{"formula": "Na2TiSnCl8", "sg": "P2/m", "xc": "r2SCAN+rVV10", "E_hull [meV per atom]": 53, "atomization energy per atom [eV per atom]": 3.53, "volumetric mass density [g/cm³]": 2.71, "formation enthalpy with spin-orbit coupling [eV per atom]": -1.763}
{"formula": "Fr2RbZrOF5", "sg": "I4mm", "xc": "r²SCAN", "E_hull [meV per atom]": 0.0, "volumetric mass density [g/cm³]": 5.58, "formation enthalpy with spin-orbit coupling [eV per atom]": -3.336}